{"compound": "In8CoLa2", "space_group": "No. 123", "method": "DFT-HSE06", "volume of the unit cell [Å³]": 270.8, "number of atoms in the cell": 11}
{"compound": "LuH3O3", "space_group": "No. 173", "method": "SevenNet-0 (machine-learned potential)", "remark": "doubtful", "volume of the unit cell [Å³]": 116.1, "number of atoms in the cell": 14, "volume per atom [Å³]": 8.289}
{"compound": "SnGaNiSiO6", "space_group": "No. 146", "method": "PET-OMat-S (machine-learned potential)", "volume of the unit cell (hexagonal axes) [Å³]": 308.6, "number of atoms in the cell": 30}
{"compound": "pseudobrookite-type dialuminium titanium pentaoxide", "method": "DFT-PBEsol", "volume of the unit cell [Å³]": 325.7, "number of formula units Z": 4}
{"compound": "RbCu4Se3", "space_group": "Cmcm", "method": "r²SCAN+rVV10", "volume of the unit cell [Å³]": 671.0, "number of formula units Z": 4}
{"compound": "Sn2InCuSiN4", "space_group": "No. 1", "method": "r²SCAN+rVV10", "volume of the unit cell [Å³]": 1392, "number of atoms in the cell": 72}
{"compound": "CdAlHg6Ca8", "space_group": "No. 65", "method": "DFT-PBEsol", "volume of the unit cell [Å³]": 823.0, "number of atoms in the cell": 32}
{"compound": "Sc2ZnS4", "space_group": "No. 227", "method": "DFT-HSE06", "volume of the unit cell (Z = 8) [Å³]": 1161}
{"compound": "RbMg3CdP3", "space_group": "Pmm2", "method": "DFT-PBEsol", "volume of the unit cell [Å³]": 191.5, "number of atoms in the cell": 8}
{"compound": "CuHf2Ge", "space_group": "No. 11", "method": "DFT-r2SCAN", "volume of the unit cell (Z = 2) [Å³]": 141.1, "volume per atom [Å³]": 17.64}
{"compound": "PdCo3Ni2", "space_group": "No. 187", "method": "DFT-r2SCAN", "volume of the unit cell (6 atoms) [Å³]": 68.98}
{"compound": "Ti4AgInN2", "space_group": "P-6m2", "method": "DFT-r2SCAN", "volume of the unit cell [Å³]": 111.4, "number of formula units Z": 1}
{"compound": "AgLaSb2", "space_group": "No. 129", "method": "r²SCAN+rVV10", "volume of the unit cell (8 atoms) [Å³]": 211.4, "volume per atom [Å³]": 26.42}
{"compound": "WC-type TaC", "space_group": "P-6m2", "method": "PET-OMAD-S (machine-learned potential)", "volume of the unit cell (2 atoms) [Å³]": 22.64}
{"compound": "Cu2NaO2", "space_group": "No. 62", "method": "DFT-r2SCAN", "volume of the unit cell [Å³]": 235.8, "number of formula units Z": 4, "volume per atom [Å³]": 11.79}
{"compound": "AlCuAg2", "space_group": "No. 10", "method": "HISS", "volume of the unit cell [Å³]": 62.47, "number of formula units Z": 1}
{"compound": "W2S3O3", "space_group": "No. 12", "method": "DFT-r2SCAN", "volume of the unit cell (Z = 2) [Å³]": 338.3}
{"compound": "PbMgIn2", "space_group": "No. 194", "method": "DFT-PBEsol", "volume of the unit cell (Z = 2) [Å³]": 222.1}
{"compound": "TaCs2OI4Br", "space_group": "No. 107", "method": "DFT-PBEsol", "volume of the unit cell [Å³]": 701.8, "number of atoms in the cell": 18}
{"compound": "BeLiB4N5", "space_group": "No. 15", "method": "r²SCAN+rVV10", "volume of the unit cell (44 atoms) [Å³]": 405.7}
{"compound": "Cd3SSe2", "space_group": "No. 119", "method": "DFT-r2SCAN", "volume of the unit cell (Z = 2) [Å³]": 331.8, "volume per atom [Å³]": 27.65}
{"compound": "niobium(IV) telluride", "space_group": "No. 166", "method": "r²SCAN+rVV10", "volume of the unit cell (hexagonal axes) [Å³]": 248.2, "number of formula units Z": 3}
{"compound": "ThAs2O7", "space_group": "No. 194", "method": "DFT-PBE", "volume of the unit cell (20 atoms) [Å³]": 448.2}
{"compound": "EuPbTe2", "space_group": "R-3m", "method": "DFT-PBE", "volume of the unit cell (hexagonal axes, Z = 3) [Å³]": 427.5}
{"compound": "Cd3Pb3S2Se4", "space_group": "No. 99", "method": "PET-MAD-S 1.6 (machine-learned potential)", "volume of the unit cell [Å³]": 307.1, "number of atoms in the cell": 12}
{"compound": "CuPt-ordered InGaP2", "space_group": "R3m", "method": "DFT-PBEsol", "volume of the unit cell (hexagonal axes) [Å³]": 272.5, "number of formula units Z": 3}
{"compound": "La4As3P", "space_group": "Pm-3m", "method": "PET-OMAD-S (machine-learned potential)", "volume of the unit cell [Å³]": 228.0, "number of formula units Z": 1}
{"compound": "ZnLa2BaTeS4", "space_group": "No. 140", "method": "DFT-r2SCAN", "volume of the unit cell [Å³]": 950.4, "number of atoms in the cell": 36, "volume per atom [Å³]": 26.40}
{"compound": "Sb4Se4TeS", "space_group": "No. 10", "method": "r²SCAN+D3(BJ)", "volume of the unit cell [Å³]": 275.1, "number of formula units Z": 1, "volume per atom [Å³]": 27.51}
{"compound": "Mn2ScO6", "space_group": "P42/mnm", "method": "DFT-r2SCAN", "volume of the unit cell (Z = 2) [Å³]": 181.8}
{"compound": "Pb2Cd5S6Se", "space_group": "No. 160", "method": "DFT-r2SCAN", "volume of the unit cell (hexagonal axes) [Å³]": 1191, "number of formula units Z": 3}
{"compound": "InGa3Al4As8", "space_group": "C2", "method": "GFN1-xTB (tight binding)", "volume of the unit cell [Å³]": 732.4, "number of formula units Z": 2, "volume per atom [Å³]": 22.89}